Simulation summary

DFT (r2SCAN) run on type-IV clathrate Si [P6/mmm] finished: phonon contribution to the entropy (T = 50 K) = 0.8 J/(mol K), phonon contribution to the entropy (T = 100 K) = 4.0 J/(mol K), phonon contribution to the entropy (T = 200 K) = 12.1 J/(mol K), phonon contribution to the entropy (T = 298 K) = 19.3 J/(mol K), phonon contribution to the entropy (T = 600 K) = 34.8 J/(mol K), phonon contribution to the entropy (T = 1000 K) = 47.0 J/(mol K) [lab value: Si (cubic, Fd-3m): standard entropy = 19 J/(mol K)]
DFT (r2SCAN) run on Hf4PdZn3 [P4/mmm] finished: E_hull = 50 meV atom⁻¹, atomization energy per atom = 4.56 eV/atom, DOS(EF) = 0.51 per eV per atom, bare Sommerfeld coefficient = 9.68 mJ/(mol K²), density ρ = 11.87 g/cm3, SOC-corrected formation energy = -0.316 eV/atom